First-principles data

orthorhombic CaLiSb [No. 62] | the RPA on a reaction (on r²SCAN's orbitals) | RPA reaction energy for loss of solid Sb: 3.18 eV per Sb atom